Task: estimate the r²SCAN+rVV10 result for Br₄Pd₄Te₃ (P1̄).
Answer: bulk-to-shear modulus ratio 2.40, longitudinal sound velocity 2.40 km/s, transverse sound velocity 1.25 km/s, Debye sound velocity v_D 1.39 km/s, Debye temperature θ_D 139 K and minimum lattice thermal conductivity 0.30 W/m-K

Q: What does r2SCAN give for B₆Ba₂FNa₃O₁₂ (P6₃/m)?
A: The shear modulus G is 19.1 GPa, the modulus of elasticity in tension is 51.4 GPa, the negative ratio of transverse to axial strain is 0.35, the volumetric mass density is 3.48 g/cc, the bulk modulus −V(∂P/∂V) is 54.9 GPa and the universal anisotropy is 3.2.

Task: estimate the r²SCAN+rVV10 result for the (112) surface plane of barium ditelluride (I4/mcm) (a half layer of Ba₂Te₂ termination above Te, from the bulk band edges).
Answer: surface EA 3.04 eV

Q: What does r²SCAN+rVV10 give for C₄H₆N₆O₃ (C2/c)?
A: The incompressibility is 17 GPa.

Task: estimate the r2SCAN result for MgHg3STe3 (Amm2).
Answer: average volume per atom 32.5 Å³/atom

Q: What does LDA give for Ta2CoAl3 (R-3m) (at 5 GPa)?
A: The average volume per atom is 13.7 Å³/atom.

Task: estimate the r²SCAN shifted to the HSE06 gap result for Ca7RhN6 (Ibam).
Answer: long-wavelength refractive index 2.82, optical dielectric constant 7.95, index of refraction n for 589 nm light 2.60, Δn(λ → ∞) 0.660, birefringence at 589 nm 0.689 and direct absorption onset at α = 1 μm⁻¹ 1.31 eV

Q: What does r²SCAN with HSE06 band edges give for Si_{Ga} in AsGa₄P₃ (P4̄3m) (optimal growth conditions for forming the defect)?
A: The E_form at the VBM (q = +1) is -0.68 eV, the E_form at the VBM (q = 0) is 1.23 eV and the E_form at the VBM (q = -1) is 3.56 eV.

Task: estimate the PBE result for tantalum nickel sulfide (Cmcm).
Answer: formation energy -0.94 eV/atom

Q: What does r²SCAN+U give for CaF₁₂Mn₃Tl₄ (Im3̄m)?
A: The formation energy is -2.75 eV/atom.

Q: What does r²SCAN+U give for KO₇V₃ (Pmmn)?
A: The volumetric mass density is 3.15 g/cc and the energy relative to competing phases is 30 meV atom⁻¹.

Q: What does r2SCAN give for Ge_{Al} (site 1 of 3) in Al₅Ti (C2/m) (substituted fraction x = 1/30)?
A: The a-axis lattice constant is 4.992 Å, the b-axis length is 8.537 Å, the cell parameter along the c axis is 4.832 Å, the average distance from the dopant site to its 12 nearest neighbors is 2.839 Å and the change in average atomic volume is 0.037 %.

Task: estimate the r2SCAN result for Cu₄Zr₅ (I4/mmm).
Answer: rms Fermi velocity 3.44 10⁵ m/s, plasma frequency along the a axis 3.76 eV, plasma frequency along the b axis 3.76 eV and intraband plasma frequency for c-axis polarisation 1.21 eV

Task: estimate the r2SCAN result for antiperovskite BiMg₃N (calculated at 300 K).
Answer: median mean free path of heat carriers 31 nm, thermal-conductivity-weighted median phonon group velocity 2.8 km/s and median τ of heat-carrying phonons 13 ps

Task: estimate the r2SCAN result for Mo₂O₈PmRb (P3̄m1).
Answer: average volume per atom 20.6 Å³/atom

Task: estimate the PBEsol result for HfMo₃Nb₂ (Cmmm).
Answer: lowest optical-branch frequency at the BZ center (negative for an imaginary mode) 59.22 1/cm, total EPC strength λ 0.698 and mean free path l_e of conduction electrons at 300 K 6.344 nm

Q: What does r²SCAN+rVV10 give for Cu2HgO4 (P-1)?
A: The magnetic moment per atom is 0.00 Bohr magnetons per atom.

Task: estimate the r²SCAN with HSE06 band edges result for V_{K} in KTP-type potassium germanyl phosphate (Wyckoff site 4a, (x, y, z) = (0.11, 0.19, 0), atomic chemical potentials minimizing the defect formation energy) (remark: further charges may be stable).
Answer: midgap formation energy 0.04 eV

Q: What does DD-RSH-CAM give for Hf_{Sr} in cubic perovskite strontium titanium trioxide (remark: further charges may be stable; The perfect crystal gains by a distortion that a defect or a carrier set off in another calculation, so it is probably unstable at 0 K, and these numbers are for the undistorted form)?
A: The photoluminescence linewidth at 300 K for recombination of a valence-band hole with the defect in charge state +1 is 0.75 eV.

Task: estimate the r2SCAN result for AuInPt₆ (P4/mmm).
Answer: partial DOS of Pt 5d states at E_F per eV and Pt atom 1.06, partial DOS of Au 5d states at E_F per eV and Au atom 0.24, partial DOS of In 5s states at E_F per eV and In atom 0.13 and partial DOS of In 5p states at E_F per eV and In atom 0.10

Task: estimate the r²SCAN+rVV10 result for Pnma BeAl2O4(010) on Pnma SrCaSi(100).
Answer: separation work 1.34 J m-2, minimum distance across the interface d_min 2.19 Å and interface dipole (ID) 1.09 eV

Task: estimate the r2SCAN result for the (100) surface plane of Mg₂PtRh (Fm3̄m) (RhPt termination above 2 Mg).
Answer: E_vac − E_F 4.41 eV

Q: What does HSE06 give for AlBP2 (P3m1) (+0.5% uniaxial strain along [1-100])?
A: The theoretical smallest valence-to-conduction band gap at the same k-point is 2.059 eV.

Task: estimate the r²SCAN+rVV10 result for CaMg₂Sb₂(0001) with a Si(100) overlayer.
Answer: separation work 0.97 J m-2, minimum distance across the interface d_min 2.59 Å and interface dipole (ID) 1.31 eV

Q: What does r2SCAN give for the (110) surface plane of β-plumbic oxide (P4₂/mnm)?
A: The E_surf is 0.81 J m-2.

Q: What does r²SCAN+rVV10 give for Cl₄CsHg₂In (P1)?
A: The electron DOS effective mass is 2.2 mₑ, the N_C (300 K) is 7.9e+19 per cm³, the ΔE to next CB is 0.87 eV, the effective hole mass is 1.2 mₑ, the hole density-of-states effective mass is 1.8 mₑ and the N_V (300 K) is 5.9e+19 per cm³.

Task: estimate the HSE06 result for nickel monogermanide (P4/nmm) (-4.5% biaxial strain parallel to (110), zero out-of-plane strain).
Answer: lowest optical-branch frequency at the BZ center (negative for an imaginary mode) 126.6 1/cm

Task: estimate the r²SCAN with HSE06 band edges result for Sr vacancy in SrNb4O11 (P6322) (remark: further charges may be stable).
Answer: (−2/+2) defect level above the top of the valence band 1.27 eV and (−2/+2) defect level below the bottom of the conduction band 2.93 eV

Task: estimate the r²SCAN+rVV10 result for C₇H₆N₄Zn (C2/c).
Answer: C44 2.7 GPa, C55 11.3 GPa, C66 4.3 GPa, C15 4.1 GPa, C25 4.5 GPa and C35 -1.4 GPa

Q: What does r²SCAN+rVV10 give for C₇H₇MnN₇O (Cc)?
A: The T_N is 133 K, the mean-field ordering temperature is 214 K, the paramagnetic Curie–Weiss temperature is -221 K, the width of the magnon spectrum is 22 meV, the highest magnon speed is 14 km/s and the minimum magnon velocity v_min is 8.3 km/s.

Task: estimate the r2SCAN result for La13Zn2 (P-1).
Answer: partial DOS of La 5d states at E_F per eV and La atom 1.05, partial DOS of La 4f states at E_F per eV and La atom 0.12 and partial DOS of Zn 3d states at E_F per eV and Zn atom 0.013

Task: estimate the HSEsol+SOC result for CuIrTa (Cmcm).
Answer: average volume per atom 14.8 Å³/atom